First-principles data

r²SCAN+SOC predicts that monoclinic InBiS2 [C2/c] (remark: The undoped crystal's own electrons and holes change the coefficient by 10 μV/K or more up to 10²¹ per cm³ at 300 K, up to 10²¹ at 600 K and up to 10²¹ at 900 K, and the second set's often at heavier doping and lower temperature too. Those values, of which some even have their sign reversed, hang on the overlap, and on giving electrons and holes the same relaxation time. r2SCAN can close a real gap. HSE06 gives these bands no gap) has an intrinsic electrical conductivity in the most conductive direction divided by the relaxation time at 300 K of 370 ×10¹⁸ per Ω m s, an intrinsic electrical conductivity in the most conductive direction divided by the relaxation time at 600 K of 370 ×10¹⁸ per Ω m s, an intrinsic electrical conductivity in the most conductive direction divided by the relaxation time at 900 K of 370 ×10¹⁸ per Ω m s, a σ2/τ (undoped, 300 K) of 350 ×10¹⁸ per Ω m s, a σ2/τ (undoped, 600 K) of 350 ×10¹⁸ per Ω m s and a σ2/τ (undoped, 900 K) of 350 ×10¹⁸ per Ω m s.